Pt2Ni3Al5 (No. 10), +2.4% uniaxial strain along [001], other dimensions held | PBEsol | calculated band gap: 0.00 eV